First-principles data

* BaInI₂Cl [P-6m2]: r2SCANh calculated least direct gap 3.64 eV, density 4.36 g/cm³, energy above competing phases 109 meV/atom
* Hf2NbO6Br [Pm]: HSE06 calculated least direct gap 1.96 eV